Simulation summary

Within TPSS, La2Co4ZnGe3 (P-4m2) (remark: doubtful: it includes the strain energy of another functional's geometry) is found to have a ΔHf of -0.45 eV atom⁻¹.